Calculated properties

r2SCAN predicts that Na2Al(OH)4Cl (No. 129) has a volume of 12 Å³/atom.
PBEsol predicts that Rb2ZrCl2Br4 (C2/m) (-1% uniaxial strain along [010]) has a volume of 31 Å³/atom.
r2SCAN gives La3CAs (No. 221) a volume of 27 Å³/atom.
HSE06 gives KN3H (No. 1) a volume of 18 Å³/atom.
SevenNet-0 (machine-learned potential) gives MnIn (No. 191) (uniaxial strain ε = -1% along [11-20]) a volume of 20 Å³/atom.
PET-MAD-S 1.6 (machine-learned potential) predicts that ordered YTe0.5Se1.5 (No. 115) has a volume of 24 Å³/atom.
r²SCAN+rVV10 gives CsNiP (No. 2) a volume of 30 Å³/atom.
r2SCAN predicts that YZr2N3 (No. 139) has a volume of 13 Å³/atom.